Computed values

1. PrNiSi2 (Amm2): r2SCAN meta-GGA unit cell volume 165.5 Å³, number of atoms in the cell 8
2. Ta$_{2}$MnAu$_{9}$ (P4/mmm, tetragonal): GGA-PBEsol unit-cell volume 204.8 Å³, number of atoms in the cell 12
3. ScO$_{2}$ (C2/m, monoclinic): r²SCANh cell volume (12 atoms) 125.6 Å³
4. TiO2(N2O4) (P-1): r²SCAN+U+rVV10 unit cell volume (Z = 4) 446.4 Å³
5. GeSiO$_{4}$ (Cmmm, orthorhombic): rVV10 unit-cell volume (12 atoms) 107.7 Å³
6. HfMo$_{2}$C$_{2}$ (R-3m, rhombohedral): r2SCAN meta-GGA unit-cell volume (hexagonal axes, Z = 3) 185.7 Å³
7. SnGeO$_{4}$ (I4$_{1}$md, tetragonal): r2SCAN meta-GGA unit cell volume 257.1 Å³, number of formula units Z 4
8. BaSrCuAg (F-43m): r2SCAN meta-GGA conventional cell volume (16 atoms) 484.4 Å³